Simulation summary

LaPdP [P6₃/mmc] / r2SCAN meta-GGA / density of states at the Fermi level: 0.17 per eV per atom
Hf₄ZnSnN₂ [P6̄m2] / r2SCAN meta-GGA / average Bader volume per Hf atom: 14.2 Å³ / average Bader volume per Zn atom: 22.0 Å³ / average Bader volume per Sn atom: 25.7 Å³ / average Bader volume per N atom: 12.0 Å³
CaAgAlF₆ [P3̄1c] / r2SCAN meta-GGA / theoretical electronic band gap: 3.63 eV
YBO₃ [Cmcm], neutral Y monovacancy, 4a site (0, 0, 0), Y-rich conditions / r2SCAN meta-GGA / formation energy of the unrelaxed defect: 16.32 eV / change in net magnetisation: 1 μ_B
SrCoSb2S5 [P21/c] / r2SCAN meta-GGA / V/N: 24.8 Å³/atom
Zn(NH3)2Se4 [P21], electrons / r2SCAN+SOC / Seebeck coefficient at 300 K and a carrier concentration of 1e+18 cm⁻³: -542 μV/K / Seebeck coefficient at 300 K and a carrier concentration of 1e+19 cm⁻³: -345 μV/K / Seebeck coefficient at 300 K and a carrier concentration of 1e+20 cm⁻³: -156 μV/K / Seebeck coefficient at 300 K and a carrier concentration of 1e+21 cm⁻³: -35 μV/K
ZrCuInGa [Pmmm] / r2SCAN meta-GGA / Cu quadrupolar coupling constant CQ (absolute value): 13.7 MHz / highest-frequency Cu NQR line: 6.88 MHz / electric field gradient (EFG) Vzz at indium nuclei: 13.2 ×10²¹ V/m² / EFG asymmetry (In): 0.51 / In quadrupolar coupling constant CQ (absolute value): 246 MHz / highest-frequency In NQR line: 40.2 MHz
VW [Cmmm] / r2SCAN meta-GGA (remark: metallic, and in good metals electrons carry most of the heat) / electronic part of the thermal conductivity at 300 K derived from the electrical resistivity via the W–F law: 82 W/m-K / B/G: 3.16 / compressional wave velocity: 5.22 km s⁻¹ / transverse elastic wave velocity vt: 2.46 km s⁻¹ / Debye-averaged speed of sound: 2.77 km s⁻¹ / θD: 338 K / lower limit of lattice thermal conductivity: 0.95 W/m-K
Ag2BeSnS4 [I-4] / r2SCAN meta-GGA / ωLO,max: 532 1/cm
CaHg2Te [P4/mmm] / r2SCAN+rVV10 / enthalpy of formation: -0.68 eV atom⁻¹
AlNiO3 [R3c], on the lattice of TiNiO3 / PBEsol+DMFT / largest persistent d-electron local moment in the paramagnet: 0.887 μ_B / largest instantaneous d-shell moment m_inst: 1.485 μ_B / quasiparticle mass enhancement: 3.048
Ni7As [Fm-3m] / r2SCAN meta-GGA / bare plasma frequency ωpl: 4.30 eV / rms band velocity at the Fermi level: 2.87 ×10⁵ m/s / figure of merit ρ0λ: 9.12 ×10⁻¹⁶ Ω m² / current spin polarization: 29 %
V5MnSi2 [P-4m2], +1.5% uniaxial strain along [001] / AM05 / average DOS within approximately ±0.2 eV of the Fermi level: 0.719 states/eV per atom
Cd2GeS4 [I-42m] / r2SCAN+rVV10 / incompressibility: 36 GPa
Ga₇AlSb₈ [F4̄3m], Si substitutional on Ga, at (0, 0, 0), Wyckoff 4a / r2SCAN+rVV10 with HSE06 band edges / donor level (+/0) above Ev: 0.92 eV / donor level (+/0) below Ec: 0.01 eV
Ba₂CuZnCr₂F₁₄ [C2/c] / r2SCAN+U / depth of the other spin channel's band edge below the valence band maximum: 1.45 eV / opposite-spin conduction band edge above the CBM: 2.50 eV